{"formula": "YNi3", "sg": "R-3m, no. 166", "xc": "r2SCAN", "magnetic moment [μB/formula unit]": 0.66}